Computed values

C12H18N4O2 [C2/c] | r²SCAN+rVV10 | electron mass 4° off the c-axis 2.6 m_0 | electron effective mass me* along the b direction 4.8 m_0 | electron mass in a direction 4° away from the perpendicular to the b–c plane 7.2 m_0